At the r2SCAN+rVV10 level, Fm-3m BaO(100) on Fm-3m GeTe(100) shows an ideal work of separation (W_sep) of 0.770 J m⁻², a smallest cross-interface atomic separation of 1.79 Å and a dipole-induced potential shift at the interface of -2.51 eV.

At the r2SCAN+rVV10 level, CsICl2(10-11) (R-3m) on top of PbSe(110) (Fm-3m) shows an ideal work of separation (W_sep) of 0.638 J m⁻², a smallest cross-interface atomic separation of 2.59 Å and a dipole-induced potential shift at the interface of 1.40 eV.

At the r2SCAN+rVV10 level, Ag(111) (Fm-3m) on top of RbLuSe2(10-14) (R-3m) (remark: this method failed a lab check: work of separation) shows an ideal work of separation (W_sep) of 0.712 J m⁻².

At the r2SCAN+rVV10 level, Fm-3m Cu(100) on Fm-3m LaTe(100) shows an ideal work of separation (W_sep) of 1.64 J m⁻², a smallest cross-interface atomic separation of 2.67 Å and a contact potential difference of 1.74 eV.